DFT results

ZrTi3O2S2 (space group P3m1) by PBEsol -> unit cell volume 99.53 Å³, number of formula units Z 1, volume per atom 12.44 Å³
As₄GeS₈ (space group F4̄3m) by PBEsol -> unit cell volume 1141 Å³, number of formula units Z 4
RbO₃Cl (space group R3m) by PBE+D3(BJ) -> unit cell volume (hexagonal axes) 268.7 Å³, number of atoms in the cell 15
GaAl₃N₂P₂ (space group Cm) by PBEsol -> conventional cell volume 239.7 Å³, number of formula units Z 2, volume per atom 14.98 Å³
CoPt₃Al₆ (space group P3m1) by PBEsol -> unit cell volume 152.4 Å³, number of formula units Z 1, volume per atom 15.24 Å³
VCuCd2 (space group P4/mmm) by TM -> volume of the unit cell 66.42 Å³, number of formula units Z 1, volume per atom 16.61 Å³
Pb2Hf2N3F3 (space group Pmmm) by r2SCAN -> unit cell volume (Z = 1) 147.8 Å³
Al₃P₂Sb (space group P3m1) by LDA -> conventional cell volume (Z = 1) 136.7 Å³, volume per atom 22.79 Å³
Cd₆S₃Te₂Se (space group P31m) by Stillinger-Weber (force field) -> unit cell volume 337.5 Å³, number of formula units Z 1, volume per atom 28.12 Å³
Nb₂S (space group P4/nmm) by rVV10 -> unit-cell volume 107.8 Å³, number of atoms in the cell 6
tin(II) bromide (space group P4₂/mnm) by PET-OMAD-S (machine-learned potential) -> cell volume V (6 atoms) 212.1 Å³
Ag2Ga2Te3S (space group C2) by r2SCAN -> unit cell volume (16 atoms) 450.2 Å³